Computed values

Q: What does hybrid DFT (HSE06) give for Pb(OH)Cl (space group C2/m)?
A: The computed layer band gap is 4.45 eV.

Q: What does r2SCAN+rVV10 with HSE06 band edges give for a film of NiAs (10-11) on NaScO2 (0001) (remark: this method failed a lab check: a barrier's change between two metals on one substrate)?
A: The electron barrier is 4.05 eV and the hole barrier is 1.73 eV.

Q: What does r2SCAN-L give for CoPd5 (space group Cmmm) (all spins aligned parallel)?
A: The net moment is 0.62 μB per atom.

Task: estimate the r2SCAN+rVV10 result for C12H28Br12Cu6N4Pb (space group R-3).
Answer: elastic constant (C11) 34.9 GPa, elastic constant (C12) 18.7 GPa, elastic constant (C13) 13.6 GPa, elastic constant (C33) 46.1 GPa, elastic constant (C44) 6.0 GPa and elastic constant (C14) -1.1 GPa

Q: What does SCAN give for Pb2ZrTiO6 (space group Cm) (remark: doubtful: it includes the strain energy of another functional's geometry)?
A: The energy of formation is -2.65 eV per atom.

Q: What does DFT (r2SCAN) give for Pt3Ga2 (space group P63/mmc)?
A: The resistivity times mean free path along worst axis is 54.9 ×10⁻¹⁶ Ω m².

Task: estimate the DFT (r2SCAN) result for Zr3Al5 (space group I4/mmm).
Answer: states at the Fermi level 0.42 per eV per atom

Q: What does DFT (r2SCAN) give for monoclinic Cu2GeS3 (space group Cc)?
A: The energy above hull is 9 meV/atom, the cohesive energy is 3.83 eV/atom and the density is 4.48 g/cm³.
Experimentally, it has a density of 4.36 g/cm³.